Simulation summary

Al0.375Ga0.625P0.5Sb0.5/Al0.75Ga0.25As0.375Sb0.625, coherently strained to (001)-oriented InP by HSE06 with spin–orbit coupling -> hole barrier from the first layer into the second -0.082 eV, calculated first layer's gap 1.253 eV, calculated second layer's gap 1.409 eV
In0.1875Ga0.8125As0.9375Sb0.0625/MgSe0.3125S0.6875, coherently strained to (110)-oriented MgSe0.3125S0.6875 by HSE06 with spin–orbit coupling -> hole barrier from the first layer into the second 2.360 eV, calculated first layer's gap 0.852 eV, calculated second layer's gap 3.971 eV
YScO3/AgTaO3, coherently strained to (001)-oriented LaAl0.25Ga0.75O3 by a dielectric-dependent hybrid with spin–orbit coupling -> hole barrier from the first layer into the second -0.749 eV, calculated first layer's gap 6.892 eV, calculated second layer's gap 3.232 eV
Hg0.0625Zn0.75Cd0.1875S0.75Te0.25/Ge, coherently strained to (110)-oriented GaAs by HSE06 with spin–orbit coupling -> hole barrier from the first layer into the second -1.212 eV, calculated first layer's gap 1.871 eV, calculated second layer's gap 0.711 eV
YScO3/K0.5Na0.5Ta0.25Nb0.75O3, coherently strained to (001)-oriented SrTiO3 by a dielectric-dependent hybrid with spin–orbit coupling -> hole barrier from the first layer into the second -0.132 eV, calculated first layer's gap 6.835 eV, calculated second layer's gap 3.276 eV
β-Ga2O3/β-Ga1.75Al0.25O3, coherently strained to (−201)-oriented β-Al0.5Ga1.5O3 by a dielectric-dependent hybrid with spin–orbit coupling (remark: this method failed a lab check: barrier for holes) -> hole barrier from the first layer into the second 0.019 eV
β-Ga2O3/β-Al0.75In0.5Ga0.75O3, coherently strained to (001)-oriented β-Al0.75In0.5Ga0.75O3 by a dielectric-dependent hybrid with spin–orbit coupling (remark: this method failed a lab check: barrier for holes) -> hole barrier from the first layer into the second -0.005 eV
Pb0.5Sr0.5GeO3/NaSbO3, coherently strained to (001)-oriented CaTiO3 by a dielectric-dependent hybrid with spin–orbit coupling -> hole barrier from the first layer into the second 1.93 eV, calculated first layer's gap 1.28 eV, calculated second layer's gap 3.93 eV
Zn0.375Mg0.625S/AlP0.8125Sb0.1875 on Ge(110) by HSE06 with spin–orbit coupling -> hole barrier from the first layer into the second -1.868 eV, calculated first layer's gap 3.757 eV, calculated second layer's gap 1.595 eV
CaSnO3/PbTiO3, coherently strained to (001)-oriented NdGaO3 by a dielectric-dependent hybrid with spin–orbit coupling -> hole barrier from the first layer into the second -2.01 eV, calculated first layer's gap 5.32 eV, calculated second layer's gap 2.31 eV
β-In0.5Al1.5O3/β-Ga1.5Al0.5O3, coherently strained to (−201)-oriented β-Ga1.5Al0.5O3 by a dielectric-dependent hybrid with spin–orbit coupling (remark: this method failed a lab check: barrier for holes) -> hole barrier from the first layer into the second 0.027 eV
β-Al0.25In0.25Ga1.5O3/β-Ga1.25Al0.75O3, coherently strained to (010)-oriented β-Ga1.25Al0.75O3 by a dielectric-dependent hybrid with spin–orbit coupling (remark: this method failed a lab check: barrier for holes) -> hole barrier from the first layer into the second 0.040 eV
LaScO3/Sr0.5Ca0.5Zr0.75Ti0.25O3 on Sr0.5Ca0.5Zr0.75Ti0.25O3(001) by a dielectric-dependent hybrid with spin–orbit coupling -> hole barrier from the first layer into the second 0.457 eV, calculated first layer's gap 6.188 eV, calculated second layer's gap 4.876 eV
GaN/In0.1875Al0.1875Ga0.625N, coherently strained to (10−10)-oriented GaN by HSE06 with spin–orbit coupling (remark: this method failed a lab check: barrier for holes) -> hole barrier from the first layer into the second 0.00593 eV
ZnTe0.3125Se0.6875/In0.625Al0.3125Ga0.0625P, coherently strained to (110)-oriented In0.625Ga0.375P by HSE06 with spin–orbit coupling -> hole barrier from the first layer into the second 0.146 eV, calculated first layer's gap 1.88 eV, calculated second layer's gap 2.16 eV
Al0.75In0.25P/Sn0.09375Ge0.90625, coherently strained to (110)-oriented Ge by HSE06 with spin–orbit coupling -> hole barrier from the first layer into the second -1.686 eV, calculated first layer's gap 2.155 eV, calculated second layer's gap 0.364 eV
Mg0.25Zn0.75Se/Ge, coherently strained to (110)-oriented Ge0.875Sn0.125 by HSE06 with spin–orbit coupling -> hole barrier from the first layer into the second -1.81 eV, calculated first layer's gap 2.47 eV, calculated second layer's gap 0.335 eV
NaSb0.25Nb0.75O3/BaTiO3, coherently strained to (001)-oriented SrTiO3 by a dielectric-dependent hybrid with spin–orbit coupling -> hole barrier from the first layer into the second -0.618 eV, calculated first layer's gap 3.75 eV, calculated second layer's gap 3.20 eV
Ge/GaAs0.25P0.625Sb0.125 on Ge(110) by HSE06 with spin–orbit coupling -> hole barrier from the first layer into the second 0.595 eV, calculated first layer's gap 0.716 eV, calculated second layer's gap 1.56 eV
PbZrO3/SrTi0.25Hf0.75O3, coherently strained to (001)-oriented PrScO3 by a dielectric-dependent hybrid with spin–orbit coupling -> hole barrier from the first layer into the second 1.148 eV, calculated first layer's gap 3.365 eV, calculated second layer's gap 4.871 eV
β-Ga1.75In0.25O3/β-Ga1.75Al0.25O3, coherently strained to (−201)-oriented β-Ga1.75In0.25O3 by a dielectric-dependent hybrid with spin–orbit coupling (remark: this method failed a lab check: barrier for holes) -> hole barrier from the first layer into the second 0.0708 eV
β-Ga1.75In0.25O3/β-Ga1.5In0.5O3, coherently strained to (001)-oriented β-Al0.75In0.5Ga0.75O3 by a dielectric-dependent hybrid with spin–orbit coupling (remark: this method failed a lab check: barrier for holes) -> hole barrier from the first layer into the second -0.0558 eV
Hg0.25Zn0.125Cd0.625S/InP on InP(110) by HSE06 with spin–orbit coupling -> hole barrier from the first layer into the second -0.642 eV, calculated first layer's gap 1.61 eV, calculated second layer's gap 1.38 eV
β-In0.5Al1.5O3/β-Ga2O3, coherently strained to (−201)-oriented β-In0.5Al1.5O3 by a dielectric-dependent hybrid with spin–orbit coupling (remark: this method failed a lab check: barrier for holes) -> hole barrier from the first layer into the second -0.071 eV
SrZr0.75Sn0.25O3/KNbO3 on SrZr0.75Sn0.25O3(001) by a dielectric-dependent hybrid with spin–orbit coupling -> hole barrier from the first layer into the second -0.788 eV, calculated first layer's gap 6.24 eV, calculated second layer's gap 2.70 eV
Bi0.5Y0.5ScO3/Na0.5K0.5NbO3, coherently strained to (001)-oriented Na0.5K0.5NbO3 by a dielectric-dependent hybrid with spin–orbit coupling -> hole barrier from the first layer into the second 1.015 eV, calculated first layer's gap 4.192 eV, calculated second layer's gap 3.067 eV
LaIn0.25Sc0.75O3/KNb0.75Ta0.25O3, coherently strained to (001)-oriented KNb0.75Ta0.25O3 by a dielectric-dependent hybrid with spin–orbit coupling -> hole barrier from the first layer into the second -0.014 eV, calculated first layer's gap 6.449 eV, calculated second layer's gap 3.019 eV
Ga0.5625In0.4375As/MgSe0.375S0.625, coherently strained to (110)-oriented InP by HSE06 with spin–orbit coupling -> hole barrier from the first layer into the second 1.954 eV, calculated first layer's gap 0.601 eV, calculated second layer's gap 3.582 eV
KNbO3/Ba0.5Pb0.5Sn0.25Ti0.75O3 on La0.5Y0.5ScO3(001) by a dielectric-dependent hybrid with spin–orbit coupling -> hole barrier from the first layer into the second -0.391 eV, calculated first layer's gap 2.888 eV, calculated second layer's gap 2.884 eV
BiGaO3/NaSbO3, coherently strained to (001)-oriented Ba0.5Sr0.5TiO3 by a dielectric-dependent hybrid with spin–orbit coupling -> hole barrier from the first layer into the second 1.56 eV, calculated first layer's gap 3.06 eV, calculated second layer's gap 2.95 eV
La0.5Bi0.5Ga0.75In0.25O3/LaGaO3, coherently strained to (001)-oriented La0.5Bi0.5Ga0.75In0.25O3 by a dielectric-dependent hybrid with spin–orbit coupling -> hole barrier from the first layer into the second 0.710 eV, calculated first layer's gap 3.996 eV, calculated second layer's gap 5.623 eV
PbTiO3/Ba0.5Sr0.5Sn0.25Ti0.75O3, coherently strained to (001)-oriented Ba0.5Sr0.5Sn0.25Ti0.75O3 by a dielectric-dependent hybrid with spin–orbit coupling -> hole barrier from the first layer into the second 1.085 eV, calculated first layer's gap 2.377 eV, calculated second layer's gap 3.589 eV